Computed values

compound & symmetry & functional & result \\
\hline
CBr2Se4 & Pna2_1 & r²SCAN+rVV10 & conventional cell volume (28 atoms) 744.8 Å³ \\
KHgAsCl6 & P312 & r²SCAN+rVV10 & conventional cell volume 257.4 Å³; number of formula units Z 1 \\
InN & F-43m & DFT (r2SCAN) & conventional cell volume 124.9 Å³; number of formula units Z 4; volume per atom 15.62 Å³ \\
ScHfAl4 & F-43m & DFT (r2SCAN) & conventional cell volume 418.5 Å³; number of formula units Z 4 \\
VTiCa2O6 & C2/m & r²SCAN+U & conventional cell volume (20 atoms) 220.2 Å³ \\
Y2MnBBi & Cmmm & r²SCAN+rVV10 & conventional cell volume (80 atoms) 1742 Å³; volume per atom 21.78 Å³ \\
C10H20N2O8 & Pc & r²SCAN+rVV10 & conventional cell volume (Z = 2) 628.0 Å³ \\
Cd2AsCl & P3m1 & DFT (PBE) & conventional cell volume 124.5 Å³; number of atoms in the cell 4 \\
Ti3Ge & I-4 & DFT (r2SCAN) & conventional cell volume 535.7 Å³; number of formula units Z 8 \\
Sn2GeS3 & Pnma & r²SCAN+rVV10 & conventional cell volume 561.8 Å³; number of atoms in the cell 24 \\
magnesium sulfide (MgS) & P6_3mc & PET-OMat-S (machine-learned potential) & conventional cell volume (Z = 8) 369.5 Å³ \\
Al2CuAu6 & Fmmm & r²SCAN+D3(BJ)-ATM & conventional cell volume 576.2 Å³; number of formula units Z 4 \\